Task: estimate the r2SCAN result for La8Au2Zn in C2/m.
Answer: cell volume V (22 atoms) 686.4 Å³ and volume per atom 31.20 Å³

Q: What does PBEsol give for Pb2LaNbO6 in I4/m?
A: The unit cell volume (20 atoms) is 302.1 Å³ and the volume per atom is 15.11 Å³.